DFT results

Formula  Space group  Functional  Total magnetic moment [μB/formula unit]
CoNi₃Si₄  Pm, monoclinic  r²SCAN  0.00